First-principles data

Sr2AuBi (Fm-3m) by r2SCAN shifted to the HSE06 gap with spin–orbit coupling => 589 nm absorption coefficient due to k-conserving transitions 65 per μm, η_max of an ideal 0.5 μm thick solar cell (direct transitions only) 6.0 %
Tl2BiNpO6 (Fm-3m, #225) by r2SCAN shifted to the HSE06 gap with spin–orbit coupling => 589 nm absorption coefficient due to k-conserving transitions 8.1 per μm, η_max of an ideal 0.5 μm thick solar cell (direct transitions only) 23.8 %
Rb2PbGeI6 (Fm-3m, #225) by r2SCAN shifted to the HSE06 gap with spin–orbit coupling => 589 nm absorption coefficient due to k-conserving transitions 20 per μm, η_max of an ideal 0.5 μm thick solar cell (direct transitions only) 8.5 %
K4AgMg3F12 (Im-3m, #229) by r2SCAN shifted to the HSE06 gap => 589 nm absorption coefficient due to k-conserving transitions 0.00 per μm, η_max of an ideal 0.5 μm thick solar cell (direct transitions only) 1.3 %